Computed values

When Ta on Hf's site next to a vacancy of Hf in HfZrO4 in Pc (an ordered alloy) is calculated with hybrid DFT (HSE06), the transition level above valence band (-1/-3) is 1.78 eV and the transition level below conduction band (-1/-3) is 3.81 eV.
We ran r2SCAN+rVV10 with HSE06 band edges on Cd-site Li in ordered Mg0.2Cd0.8Te in I-4m2 (4e Wyckoff site, (x, y, z) = (0, 0, 0.2)) and found that its transition level above valence band (0/-1) is 0.07 eV and its transition level below conduction band (0/-1) is 1.79 eV.
We ran r2SCAN with HSE06 band edges on an O vacancy defect in aluminium vanadate (AlVO4) in I-4 (remark: further charges may be stable) and found that its transition level above valence band (+2/+1) is 0.31 eV, its transition level below conduction band (+2/+1) is 4.71 eV, its transition level above valence band (+1/0) is 2.81 eV and its transition level below conduction band (+1/0) is 2.20 eV.
When Sb-site W in rosiaite-type calcium metaantimonate is calculated with hybrid DFT (HSE06), the transition level above valence band (+1/0) is 3.53 eV and the transition level below conduction band (+1/0) is 1.25 eV.
When an O vacancy defect in CaSiB2O6 in R-3 is calculated with hybrid DFT (HSE06), the transition level above valence band (+2/0) is 4.29 eV, the transition level below conduction band (+2/0) is 3.56 eV, the transition level above valence band (0/-1) is 6.55 eV, the transition level below conduction band (0/-1) is 1.30 eV, the transition level above valence band (-1/-2) is 7.34 eV and the transition level below conduction band (-1/-2) is 0.51 eV.
When O vacancy in Ca11Al14O32 in C2 (site 4c at 0.22 0.3 0.63) is calculated with r2SCAN with HSE06 band edges (remark: further charges may be stable), the transition level above valence band (+2/+1) is 2.46 eV, the transition level below conduction band (+2/+1) is 2.44 eV, the transition level above valence band (+1/0) is 3.25 eV and the transition level below conduction band (+1/0) is 1.65 eV.
We ran r2SCAN+rVV10 with HSE06 band edges on S on F's site in SrBiS2F in P4/nmm (remark: By its imaginary polar vibration the perfect crystal would distort at 0 K, and these numbers are for the undistorted form) and found that its transition level above valence band (+3/+2) is 0.63 eV, its transition level below conduction band (+3/+2) is 0.59 eV, its transition level above valence band (+2/+1) is 1.11 eV and its transition level above valence band (+1/-1) is 1.13 eV.
We ran hybrid DFT (HSE06) on Cd-site Tb in ordered CdTe0.75Se0.25 in P-43m (remark: further charges may be stable; 4f levels left out) and found that its transition level above valence band (+1/0) is 1.43 eV and its transition level below conduction band (+1/0) is 0.01 eV.
When S on F's site in BaSr2F6 in I4/mmm (site 4d at 0 0.5 0.25) is calculated with r2SCAN with HSE06 band edges (remark: further charges may be stable), the transition level above valence band (0/-1) is 4.83 eV and the transition level below conduction band (0/-1) is 3.84 eV.
When O-site C in W2Bi2O9 in Pbcn (8d site (0.25, 0.01, 0.41)) is calculated with r2SCAN with HSE06 band edges (remark: further charges may be stable), the transition level above valence band (+4/-2) is 2.55 eV and the transition level below conduction band (+4/-2) is 1.02 eV.
We ran r2SCAN+rVV10 with HSE06 band edges on P on Si's site in SiSeS in C2/m and found that its transition level above valence band (+1/0) is 1.52 eV, its transition level below conduction band (+1/0) is 1.62 eV, its transition level above valence band (0/-1) is 2.00 eV and its transition level below conduction band (0/-1) is 1.14 eV.
When a Te antisite on the Cd site in BeCd3Te4 in P-43m is calculated with hybrid DFT (HSE06), the transition level above valence band (+2/+1) is 0.24 eV, the transition level below conduction band (+2/+1) is 1.86 eV, the transition level above valence band (+1/0) is 0.47 eV, the transition level below conduction band (+1/0) is 1.63 eV, the transition level above valence band (0/-2) is 1.46 eV and the transition level below conduction band (0/-2) is 0.64 eV.
When As on Ge's site next to a vacancy of Ge in diamond-cubic Ge in Fd-3m is calculated with hybrid DFT (HSE06), the transition level above valence band (0/-1) is 0.16 eV, the transition level below conduction band (0/-1) is 0.59 eV, the transition level above valence band (-1/-2) is 0.39 eV, the transition level below conduction band (-1/-2) is 0.36 eV, the transition level above valence band (-2/-3) is 0.59 eV and the transition level below conduction band (-2/-3) is 0.16 eV.
When Se-site F in NbK3Se4 in Pnma (8d site (0.17, 0.57, 0.95)) is calculated with hybrid DFT (HSE06) (remark: further charges may be stable), the transition level above valence band (+1/0) is 1.92 eV and the transition level below conduction band (+1/0) is 0.74 eV.
We ran r2SCAN with HSE06 band edges on Te-site N in RhGeTe in Pbca and found that its transition level above valence band (0/-1) is 0.28 eV and its transition level below conduction band (0/-1) is 0.38 eV.
We ran r2SCAN+rVV10 with HSE06 band edges on La on Ba's site in Ba2TiS4 in Pnma (site 4c at 0.02 0.25 0.17) (remark: further charges may be stable) and found that its transition level above valence band (+1/0) is 2.48 eV and its transition level below conduction band (+1/0) is 0.47 eV.